Calculations on CrP2S6 (R3) with r2SCAN+rVV10 yield a maximum phonon frequency of 560 cm⁻¹, a first moment of the normalized phonon density of states of 264 cm⁻¹, a Debye temperature θD from the average phonon frequency of 507 K, a maximum phonon gap of 57 cm⁻¹, a zero-point energy (ZPE) of 49.2 meV atom⁻¹ and a constant-volume specific heat capacity at 298 K of 0.625 J/(g K).